Simulation summary

DFT-PBE predicts that BaSe3 [P-421m, No. 113] has a unit cell volume (Z = 2) of 233.3 Å³.
DFT-r2SCAN gives Hf5InPt4 [C2/m, No. 12] a unit cell volume (Z = 2) of 421.4 Å³.
MACE-MPA-0 (machine-learned potential) gives RbK2Cu3P2 [R-3m, No. 166] a unit cell volume (hexagonal axes, 24 atoms) of 591.9 Å³.
r²SCAN+rVV10 gives SiS2 [P42/nmc, No. 137] a unit cell volume of 125.2 Å³ and a number of atoms in the cell of 6.
DFT-PBEsol predicts that CdCuO2 [P3m1] has a unit cell volume (8 atoms) of 108.1 Å³.
DFT-r2SCAN gives InAl4P4Sb [Imm2] a unit cell volume of 460.1 Å³ and a number of atoms in the cell of 20.
MACE-MPA-0 (machine-learned potential) predicts that Ti2NbVN4 [R3m, No. 160] has a unit cell volume (hexagonal axes) of 231.6 Å³ and a number of atoms in the cell of 24.
GFN1-xTB (tight binding) predicts that Ga7P5Sb2 [R3m, No. 160] has a unit cell volume (hexagonal axes) of 1017 Å³ and a number of atoms in the cell of 42.
DFT-r2SCAN predicts that Y2Ni3CuAs4 [P-4m2] has a unit cell volume of 161.7 Å³ and a number of atoms in the cell of 10.
DFT-PBEsol gives MgCd3HgSeTe4 [Cm] a unit cell volume (20 atoms) of 656.5 Å³.
DFT-r2SCAN predicts that CsLa(SeO4)2 [P-3] has a unit cell volume (Z = 1) of 247.1 Å³.
DFT-PBEsol gives B2AsSb [P-4m2, No. 115] a unit cell volume (Z = 1) of 62.76 Å³.
r²SCAN+U predicts that Pr2CoPtO6 [P21/c] has a unit cell volume (20 atoms) of 249.6 Å³.
DFT-HSE06 gives Cu2MnHfS4 [I-42m] a unit cell volume of 333.0 Å³ and a number of atoms in the cell of 16.
DFT-PBEsol predicts that Cd4SSe2Te [I-42m] has a unit cell volume (16 atoms) of 454.9 Å³.
PET-OMAD-S+D3(BJ) (machine-learned potential) gives Zn7S6Se [R3m] a unit cell volume (hexagonal axes, 42 atoms) of 801.6 Å³ and a volume per atom of 19.08 Å³.